Task: estimate the DFT-r2SCAN result for hafnium oxide (Pbcn, #60).
Answer: formation energy relative to the convex hull 27 meV/atom, atomization energy per atom 7.79 eV per atom, ρ 9.51 g/cc and ΔE_f with SOC -3.771 eV per atom
In the lab, HfO2 (phase not stated) shows a cohesive energy of 7.815 eV per atom (heats of formation), a density of 10.108 g/cm³ (X-ray diffraction) and a formation enthalpy of -1118 kJ/mol, or -3.862 eV/atom (298 K).

Task: estimate the DFT-HSE06 result for an O-site vacancy in antimony trioxide (Pccn, #56) (4c site (0.25, 0.25, 0.02)) (remark: further charges may be stable).
Answer: (+2/0) thermodynamic transition level above the valence band edge 2.08 eV and (+2/0) thermodynamic transition level below the conduction band edge 1.11 eV

Q: What does DFT-r2SCAN give for Mg2Al3VS8 (R-3m, #166)?
A: The EFG tensor eigenvalue V_zz for Mg is 0.121 ×10²¹ V/m², the η_Q(Mg) is 0.43, the magnitude of e²qQ/h at the Mg site is 0.584 MHz, the frequency of the uppermost Mg NQR line is 0.170 MHz, the EFG tensor eigenvalue V_zz for Al is -0.40 ×10²¹ V/m² and the η_Q(Al) is 0.66.

Task: estimate the r²SCAN+rVV10 result for Sr3SnSe4 (Pmm2, #25).
Answer: average partial charge on strontium by Bader partitioning 1.50 e, average partial charge on tin by Bader partitioning 0.90 e and average partial charge on selenium by Bader partitioning -1.35 e